| Compound | Symmetry | Functional | Result |
|---|---|---|---|
| BaTl2Sb (barium thallium antimonide) | P4/mmm | DFT (PBEsol) | density 8.86 g/cm3; density of states at the Fermi level 0.36 per eV per atom |
| PbHf2N3 | R-3m | r2SCAN+rVV10, from the optical spectrum | conduction-electron plasma energy 3.95 eV |
| YCuTe2 (yttrium copper telluride) | P21/m | r2SCAN+rVV10 | cell volume per atom 27.4 Å3/atom |
| rock-salt scandium antimonide | - | DFT (PBE) | electronic density of states near the Fermi level (within about 0.4 eV) 0.198 states/eV per atom |